Formula, Symmetry, Functional, Result, experiment
RbHSO4, P21/c, DFT-r2SCAN, G 8.2 GPa; tensile modulus 21.6 GPa; Poisson's ratio (μ) 0.32; density 2.95 g/cm3; bulk modulus of elasticity 17.4 GPa; universal anisotropic index 4.1, density 2.892 g/cm³ (monoclinic)
Sc₄GeTeSe₂, P2/m, DFT-r2SCAN, G 49.8 GPa; tensile modulus 123 GPa; Poisson's ratio (μ) 0.24; density 5.10 g/cm3; bulk modulus of elasticity 77.9 GPa; universal anisotropic index 0.48, -
Ca₂Rh₂Ge, C2/c, DFT-r2SCAN, G 32.1 GPa; tensile modulus 85.1 GPa; Poisson's ratio (μ) 0.33; density 5.81 g/cm3; bulk modulus of elasticity 79.0 GPa; universal anisotropic index 0.46, -
Zr₄CN₃, R3̄m, DFT-r2SCAN, G 167 GPa; tensile modulus 410 GPa, -
Ti₂RuO₆, P4₂/mnm, r2SCAN+U, G 105 GPa; tensile modulus 275 GPa, -
C₆H₄B₂N₂SeCl₆, C2/c, r2SCAN+rVV10, G 7 GPa; tensile modulus 17 GPa, -
CrCoIr₂, Pmmn, DFT-r2SCAN, G 130 GPa; tensile modulus 330 GPa; Poisson's ratio (μ) 0.27; density 15.8 g/cm3; bulk modulus of elasticity 235 GPa; universal anisotropic index 0.35, -
Zr₂ZnSi, Amm2, DFT-r2SCAN, G 83.2 GPa; tensile modulus 206 GPa; Poisson's ratio (μ) 0.24; density 6.23 g/cm3; bulk modulus of elasticity 131 GPa; universal anisotropic index 0.74, -
RbRhS₂, R3̄m, r2SCAN+rVV10, G 41 GPa; tensile modulus 104 GPa, -
Ca5Au2Sn, I4/mcm, DFT-r2SCAN, G 19.2 GPa; tensile modulus 49.5 GPa; Poisson's ratio (μ) 0.29; density 5.08 g/cm3; bulk modulus of elasticity 38.4 GPa; universal anisotropic index 0.75, -
ScNb3S6, P6322, DFT-r2SCAN, G 64.1 GPa; tensile modulus 157 GPa; Poisson's ratio (μ) 0.22; density 4.52 g/cm3; bulk modulus of elasticity 92.7 GPa; universal anisotropic index 0.10, -
RhPt₂Ga₈, C2/m, DFT-r2SCAN, G 39.3 GPa; tensile modulus 105 GPa; Poisson's ratio (μ) 0.33; density 9.70 g/cm3; bulk modulus of elasticity 97.1 GPa; universal anisotropic index 3.0, -